Simulation summary

trigonal KY2CuO4 [#164] was studied in r²SCAN, where its net magnetic moment equals 0.00 μB per atom.